## Rb4NaPu3O8 in C2/m
r2SCAN+U results
2p orbital population per O atom (occupied states): 4.9
oxygen 2p band centre (filled states only, valence band top at zero): -3.76 eV

## La3FeGa3Ge2 in P-62m, No. 189
DFT (r2SCAN) results
4s orbital population per Ga atom (occupied states): 1.2
occupied Ga 4s band center relative to the Fermi level: -6.17 eV
4p orbital population per Ga atom (occupied states): 2.0
occupied Ga 4p band center relative to the Fermi level: -2.76 eV
4s orbital population per Ge atom (occupied states): 1.3
occupied Ge 4s band center relative to the Fermi level: -8.11 eV

## C8H12F6N4O6S2Zn in P-1, No. 2
r2SCAN+rVV10 results
2p orbital population per F atom (occupied states): 5.1
fluorine 2p band centre (filled states only, valence band top at zero): -6.32 eV

## C12H18NiO4 in P-1, No. 2
r2SCAN+rVV10 results
3d orbital population per Ni atom (occupied states): 8.4
nickel 3d band centre (filled states only, valence band top at zero): -1.21 eV
1s orbital population per H atom (occupied states): 0.6
hydrogen 1s band centre (filled states only, valence band top at zero): -5.84 eV
2p orbital population per C atom (occupied states): 2.8
carbon 2p band centre (filled states only, valence band top at zero): -5.89 eV

## La2Ni9Al in Cmmm, No. 65
DFT (r2SCAN) results
5d orbital population per La atom (occupied states): 2.5
occupied La 5d band center relative to the Fermi level: -2.82 eV
4f orbital population per La atom (occupied states): 0.3
occupied La 4f band center relative to the Fermi level: -1.81 eV
3d orbital population per Ni atom (occupied states): 8.9
occupied Ni 3d band center relative to the Fermi level: -1.79 eV

## CaNi2TeO6 in R3, No. 146
r2SCAN+U results
2p orbital population per O atom (occupied states): 5.1
oxygen 2p band centre (filled states only, valence band top at zero): -2.78 eV

## NbV8W3 in P3m1, No. 156
DFT (r2SCAN) results
4d orbital population per Nb atom (occupied states): 4.3
occupied Nb 4d band center relative to the Fermi level: -2.04 eV
3d orbital population per V atom (occupied states): 4.0
occupied V 3d band center relative to the Fermi level: -1.75 eV
5d orbital population per W atom (occupied states): 4.9
occupied W 5d band center relative to the Fermi level: -2.28 eV

## Y2Fe12As7 in P-6, No. 174
DFT (r2SCAN) results
4p orbital population per As atom (occupied states): 4.1
occupied As 4p band center relative to the Fermi level: -4.77 eV

## V3Ru4Ge in Pmmm, No. 47
DFT (r2SCAN) results
3d orbital population per V atom (occupied states): 3.8
occupied V 3d band center relative to the Fermi level: -2.75 eV
4d orbital population per Ru atom (occupied states): 7.4
occupied Ru 4d band center relative to the Fermi level: -3.50 eV
4s orbital population per Ge atom (occupied states): 1.3
occupied Ge 4s band center relative to the Fermi level: -10.49 eV

## Tl4HgBr6 in P4/mnc, No. 128
r2SCAN+rVV10 results
6s orbital population per Tl atom (occupied states): 1.9
thallium 6s band centre (filled states only, valence band top at zero): -3.63 eV
6p orbital population per Tl atom (occupied states): 0.9
5d orbital population per Hg atom (occupied states): 9.9
mercury 5d band centre (filled states only, valence band top at zero): -6.28 eV
4p orbital population per Br atom (occupied states): 5.4

## Pd2Au8Sn in C2/m, No. 12
DFT (r2SCAN) results
4d orbital population per Pd atom (occupied states): 9.5
occupied Pd 4d band center relative to the Fermi level: -2.18 eV
5d orbital population per Au atom (occupied states): 9.7
occupied Au 5d band center relative to the Fermi level: -4.43 eV
5s orbital population per Sn atom (occupied states): 1.7
occupied Sn 5s band center relative to the Fermi level: -7.49 eV

## YMg11Au in C2/m, No. 12
DFT (r2SCAN) results
4d orbital population per Y atom (occupied states): 2.7
occupied Y 4d band center relative to the Fermi level: -1.13 eV
5d orbital population per Au atom (occupied states): 9.8
occupied Au 5d band center relative to the Fermi level: -5.08 eV

## LaInGa in Imma, No. 74
DFT (r2SCAN) results
5d orbital population per La atom (occupied states): 2.0
occupied La 5d band center relative to the Fermi level: -1.59 eV
4f orbital population per La atom (occupied states): 0.1
occupied La 4f band center relative to the Fermi level: -1.30 eV
5s orbital population per In atom (occupied states): 1.0
occupied In 5s band center relative to the Fermi level: -6.03 eV

## Ti20Si12C in P2/m, No. 10
DFT (r2SCAN) results
3d orbital population per Ti atom (occupied states): 3.0
occupied Ti 3d band center relative to the Fermi level: -1.70 eV
3p orbital population per Si atom (occupied states): 3.2
occupied Si 3p band center relative to the Fermi level: -3.01 eV
2p orbital population per C atom (occupied states): 3.4
occupied C 2p band center relative to the Fermi level: -3.26 eV

## Y2Pd5Ge3 in Cmc2_1, No. 36
DFT (r2SCAN) results
4d orbital population per Y atom (occupied states): 2.0
occupied Y 4d band center relative to the Fermi level: -2.73 eV
4d orbital population per Pd atom (occupied states): 9.3
occupied Pd 4d band center relative to the Fermi level: -3.40 eV
4s orbital population per Ge atom (occupied states): 1.4
occupied Ge 4s band center relative to the Fermi level: -9.12 eV

## Sr2Au2Zn in Immm, No. 71
DFT (r2SCAN) results
5d orbital population per Au atom (occupied states): 9.8
occupied Au 5d band center relative to the Fermi level: -4.73 eV
3d orbital population per Zn atom (occupied states): 10
occupied Zn 3d band center relative to the Fermi level: -7.46 eV